DFT results

Task: estimate the r2SCAN+rVV10 with HSE06 band edges result for the rhombohedral SrCN2 (11-20)/4H-CdBr2 (0001) [4H polytype] heterojunction, fit 2.
Answer: VBO (SrCN2 − CdBr2) 2.96 eV and CBO (SrCN2 − CdBr2) 3.48 eV

Q: What does r2SCAN give for Sc4BCl6 (Pbam, orthorhombic) (at 300 K)?
A: The frequency ω at which the normalized cumulative κ_L reaches 50% is 64 1/cm and the frequency ω at which the normalized cumulative κ_L reaches 90% is 156 1/cm.

Q: What does r2SCAN give for a (310)-oriented sillenite Bi12SiO20 surface (Bi (out of Bi2O3) termination above a half layer of O, 3 O, a half layer of O, O, BiO3 (out of Bi2O3) and Bi2O)?
A: The direction-averaged surface stress (tensile positive) is 0.2 N/m.

Task: estimate the r2SCAN result for La3ZnAl2 (P4/mmm).
Answer: DOS at the Fermi level 0.69 per eV per atom

Task: estimate the r2SCAN result for Zr2Cd (I4/mmm).
Answer: Zr-site V_zz -1.10 ×10²¹ V/m², asymmetry parameter of the electric field gradient at Zr 0.00, size of the Zr NMR quadrupolar coupling C_Q 4.69 MHz, highest pure quadrupole resonance frequency of zirconium 1.41 MHz, Cd-site V_zz -11.5 ×10²¹ V/m² and asymmetry parameter of the electric field gradient at Cd 0.00

Task: estimate the r2SCAN result for KMgCl3 (Pnma).
Answer: Pugh ratio (K/G) 2.00, longitudinal wave velocity 5.01 km s⁻¹, transverse acoustic velocity 2.74 km s⁻¹, average acoustic velocity 3.06 km s⁻¹, characteristic Debye temperature Θ 315 K and minimal lattice thermal conductivity (k_min) 0.70 W/m·K

Q: What does r2SCAN give for MnNiRhSn (F-43m, cubic)?
A: The reflectance at 450 nm is 38 %, the reflectance at 550 nm is 44 %, the reflectance at 633 nm is 44 % and the reflectance at 650 nm is 44 %.

Task: estimate the r2SCAN+rVV10 result for C11H15ClN4 (P2_1, monoclinic).
Answer: mean C Bader volume 9.0 Å^3, mean H Bader volume 6.0 Å^3, mean N Bader volume 16.8 Å^3 and mean Cl Bader volume 33.9 Å^3

Task: estimate the r2SCAN result for Pr2SiO4(CN2) (P-1, triclinic).
Answer: ε_s 11.9

Q: What does r2SCAN+rVV10 give for CsBeVTe3 (P2_1/m, monoclinic)?
A: The effective mass of holes in the [101] direction is 0.18 m₀, the effective hole mass parallel to b is 0.97 m₀ and the m_h* at 2° from [10−1] is 7.0 m₀.

Q: What does r2SCAN give for TaPt8 (I4/mmm)?
A: The Pt–Pt nearest-neighbor distance is 2.73 Å and the closest Ta–Pt contact distance is 2.75 Å.

Task: estimate the r2SCAN+D4 result for C14Cl2F8 (P2_1/c, monoclinic).
Answer: incompressibility 13 GPa

Q: What does HSE06 with spin–orbit coupling give for negative charge carriers (e⁻) in As2TeSe2 (C2/m, monoclinic)?
A: The (PF/τ)_max (300 K) is 8.2 ×10¹⁰ W/(m K² s), the (PF/τ)_max (600 K) is 26 ×10¹⁰ W/(m K² s) and the (PF/τ)_max (900 K) is 48 ×10¹⁰ W/(m K² s).

Q: What does r2SCAN give for CoNi2Pt3 (Cmmm, orthorhombic)?
A: The modulus of the Co atomic spin moment with SO coupling is 2.19 μB, the modulus of the Ni atomic spin moment with SO coupling is 0.94 μB, the modulus of the Pt atomic spin moment with SO coupling is 0.37 μB and the total spin magnetic moment with spin-orbit coupling is 4.90 μB per formula unit.

Task: estimate the r2SCAN result for PdAu6In (P-6m2, hexagonal).
Answer: E_f -0.12 eV per atom

Q: What does r2SCAN+rVV10 give for Cs3Y3NpSe8 (R-3m, rhombohedral)?
A: The m(Np) is 3.06 μB.